First-principles data

According to DFT (PBEsol), TiNb2C2 (space group C2/c) has a cell volume V of 251.8 Å³ and a number of atoms in the cell of 20.

At the hybrid DFT (HSE06) level, Zr2Ti2Au (space group Cmmm) shows a cell volume V (20 atoms) of 392.2 Å³.

According to r²SCAN+rVV10, RbAsS3 (space group Immm, No. 71) has a cell volume V (20 atoms) of 559.4 Å³.

According to DFT (r2SCAN), Y2Ni2Al3 (space group C2/m) has a cell volume V (Z = 2) of 251.4 Å³.